Computed values

Crystal	Symmetry	System	Theory	Volume V from the PBE functional revised for solids (PBEsol) [Å³ per atom]	E_f (PBEsol) [eV/atom]	Maximum local magnetic moment (PBEsol) [μB]
FeCo2Si3	Cmmm	compare: mixture	PBEsol	10.40	-0.548	0.69